First-principles data

| crystal | system | theory | remark | ε_vert(-2→-1) − E_VBM [eV] | vertical charge transition level below the CBM, charge -2 to -1 [eV] |
|---|---|---|---|---|---|
| SiN1.333 glass | Bi-for-Si substitution, site-averaged | HSE06 | this method missed its lab check in oxides; a learned potential made the glass; only 2 of 6 sites gave a value | 2.28 | 1.99 |